Na3Cd2OsO6 (#12) | r2SCAN meta-GGA | Curie Weiss temperature: -267 K
Ca3Fe3SbSi2O14 (P321) | r2SCAN+U | Curie Weiss temperature: -102 K